Computed values

CsLiCdTe2 (I-4m2) by PET-OMat-S (machine-learned potential) => unit cell volume 353.0 Å³, number of atoms in the cell 10
C3Si4Ge7 (R3m) by PET-MAD-S 1.6 (machine-learned potential) => unit cell volume (hexagonal axes, Z = 3) 722.0 Å³
BaFeGe2O6 (C2/c) by r2SCAN+U => unit cell volume (Z = 4) 546.4 Å³
MnCo3 (P63/mmc) by GAM => unit cell volume (8 atoms) 96.58 Å³